First-principles data

Task: estimate the r2SCAN result for V$_{2}$IrN (P$\bar{6}$m2).
Answer: density ρ 11.37 g/cc, ΔE vs. competing phases 141 meV atom⁻¹, cohesive energy E$_{c}$ 6.15 eV atom⁻¹ and electronic density of states at the Fermi level N(E$_{F}$) 0.67 per eV per atom